Calculated properties

Calculations on GaPSe2S2 (P1) with r2SCAN and r2SCAN+rVV10 (remark: signs depend on the cell's orientation) yield an electrooptic constant r23 of -1.80 pm/V, an electrooptic constant r42 of -1.62 pm/V, an electrooptic constant r53 of -1.49 pm/V, an electrooptic constant r31 of -1.25 pm/V, an electrooptic constant r12 of 0.93 pm/V and an electrooptic constant r61 of 0.77 pm/V.